DFT results

formula & space group & functional & result \\
\hline
Nb2BS & P63/mmc & r2SCAN+rVV10 & volume of the unit cell (Z = 2) 112.9 Å³; volume per atom 14.11 Å³ \\
Rh7Au & Fm-3m & PBEsol & volume of the unit cell (32 atoms) 445.5 Å³ \\
Ag3TiF7 & Cm & LC-ωPBE & volume of the unit cell (Z = 2) 324.3 Å³; volume per atom 14.74 Å³ \\
Zr4ZnSiC2 & P-6m2 & r2SCAN & volume of the unit cell (8 atoms) 133.1 Å³; volume per atom 16.64 Å³ \\
Ca3SeO6 & R-3 & HSE06 & volume of the unit cell (hexagonal axes, 30 atoms) 364.3 Å³ \\
BaAu2SnTe4 & I222 & r2SCAN & volume of the unit cell 570.0 Å³; number of atoms in the cell 16 \\
InGaN2 & P-4m2 & PBEsol & volume of the unit cell 53.26 Å³; number of formula units Z 1; volume per atom 13.31 Å³ \\
HfZrIrCu & F-43m & r2SCAN & volume of the unit cell 278.1 Å³; number of formula units Z 4 \\
Mn3PtC & P-4m2 & MS-B86bl & volume of the unit cell (5 atoms) 60.85 Å³ \\
LaAuZnSb2 & P3m1 & r2SCAN & volume of the unit cell (5 atoms) 139.3 Å³ \\
V2MnPd9 & P4/mmm & HSE06 & volume of the unit cell (12 atoms) 179.8 Å³ \\
CrAlGa3 & R-3m & SCAN & volume of the unit cell (hexagonal axes, 15 atoms) 262.3 Å³ \\
Bi3SbTe6 & R3m & PET-MAD-S 1.6+D3(BJ) (machine-learned potential) & volume of the unit cell (hexagonal axes) 1034 Å³; number of atoms in the cell 30; volume per atom 34.46 Å³ \\
Sn5OTe4 & R-3m & PBEsol & volume of the unit cell (hexagonal axes) 818.9 Å³; number of formula units Z 3; volume per atom 27.30 Å³ \\
ReMoO6 & P4/mmm & r2SCAN & volume of the unit cell 107.0 Å³; number of formula units Z 1; volume per atom 13.38 Å³ \\
PdCu2H2 & P-3m1 & r2SCAN & volume of the unit cell (Z = 1) 43.95 Å³ \\